Calculated properties

[vdW-DF-cx] monoclinic germanium tetrafluoride [C2/c]: unit cell volume (Z = 4) = 279.6 Å³